According to r²SCAN+U, trigonal ErNiNpO₆ [P3̄1c] has an ab-plane hole mass of 12 m_0.

According to r2SCAN, K2PbBe2F8 [R-3m] has an ab-plane hole mass of 4.5 m_0 and a hole effective mass along the c axis of 8.6 m_0.

According to r²SCAN+U+rVV10, CoSb2F8 [C2/m] has a hole effective mass at 2° from the c* axis of 2.8 m_0, a hole eff. mass (b direction) of 12 m_0 and a m_h* (2° from a) of 15 m_0.

At the r²SCAN+U level, triclinic Li₂FeCrO₄ [P1̄] shows a hole mass m_h at 6° off the b-axis of 2.0 m_0, a m_h* (15° from c) of 4.4 m_0 and a m_h* (13° from a*) of 10 m_0.